Computed values

- Ta5Cr (C2/m): HSE06 hybrid DFT lowest optical phonon at the zone centre (negative if imaginary) 95.17 cm⁻¹
- Sc2PtP (#38): r2SCAN meta-GGA (remark: metallic, and in good metals electrons carry most of the heat) bulk over shear modulus 2.05, longitudinal sound speed 5.41 km/s, transverse sound speed 2.94 km/s, mean sound speed 3.28 km/s, Debye temperature 372 K, minimum lattice thermal conductivity 0.91 W/(m K)
- LiLaS2 (#166): HSE06 hybrid DFT (remark: without LO-TO splitting) top optical phonon 275 cm⁻¹
- Sn3Se4 (0001) (#166): r2SCAN+rVV10 work function 5.27 eV
- NiZrTe2 (#64): r2SCAN+rVV10 reflectance (450 nm) 36 %, reflectance (550 nm) 34 %, reflectance (633 nm) 38 %, reflectance (650 nm) 40 %
- Na2RhP2 (#127): r2SCAN meta-GGA resistivity times mean free path along worst axis 51.0 ×10⁻¹⁶ Ω m²
- beta-PbO: r2SCAN and r2SCAN+rVV10 electronic permittivity 6.21, ionic permittivity 68.9, refractive index 2.49, birefringence 0.173, reflectance below the gap 0.183, electronic polarisability 5.82 Å³ per formula unit [experiment: refractive index 2.61 (massicot, at 589 nm), size of the birefringence 0.2 (massicot)]
- Sr3ZnO4 (#65), holes: r2SCAN+SOC Seebeck coefficient at 600 K (doping 1e+18 per cm³) 790 μV/K, Seebeck coefficient at 600 K (doping 1e+19 per cm³) 592 μV/K, Seebeck coefficient at 600 K (doping 1e+20 per cm³) 396 μV/K, Seebeck coefficient at 600 K (doping 1e+21 per cm³) 210 μV/K
- Ca6Mg2P (#225): r2SCAN meta-GGA mean Bader basin volume (Ca) 20.5 Å³, mean Bader basin volume (Mg) 71.1 Å³, mean Bader basin volume (P) 40.8 Å³
- C2HgN2 (I-42d): HSE06+D3 calculated smallest direct gap 6.488 eV, hole mass (harmonic mean over directions) 2.268 m_e
- Pd5AuSn3 (P63/mcm): r2SCAN meta-GGA plasma frequency 4.41 eV, rms Fermi velocity 6.66 ×10⁵ m/s, resistivity times mean free path 18.1 ×10⁻¹⁶ Ω m², lowest plasma frequency 4.31 eV, highest plasma frequency 4.61 eV, resistivity times mean free path along best axis 15.5 ×10⁻¹⁶ Ω m²
- BaAl2Sn2 (#129), Mössbauer signal from 119Sn nuclei: r2SCAN meta-GGA mean isomer shift against CaSnO3 or SnO2 2.02 mm/s
- MgY3C (#221), on the lattice of MgY3O: MACE-MPA-0 (machine-learned potential) (remark: without LO-TO splitting) top optical phonon 289 cm⁻¹
- CsInTe2 (#119): SG4 elastic constant C13 14.52 GPa, elastic constant C33 30.74 GPa, elastic constant C44 12.90 GPa, Poisson's ratio (Hill average) 0.266, longitudinal speed of sound in a polycrystal 2.664 km/s, transverse speed of sound in a polycrystal 1.504 km/s
- NiPtBi (#164): r2SCAN+rVV10 electrons per atom (filled shells, Ni 3d) 8.8, band centre from the Fermi level (filled shells, Ni 3d) -1.64 eV, electrons per atom (filled shells, Pt 5d) 9.0, band centre from the Fermi level (filled shells, Pt 5d) -3.59 eV, electrons per atom (filled shells, Bi 6s) 1.9, band centre from the Fermi level (filled shells, Bi 6s) -10.95 eV
- Si2HI (#4): r2SCAN+rVV10 hole density of states mass 0.91 m_e, effective density of valence states at 300 K 2.2e+19 per cm³, distance to the next valence band 0.40 eV